First-principles data

Crystal & Space group & Case & Theory & Bulk modulus B0 [GPa] \\
\hline
Sr2Sb2O4BrCl & P-1, triclinic & 2 + 2 superlattice & MACE-MPA-0 (machine-learned potential) & 35 \\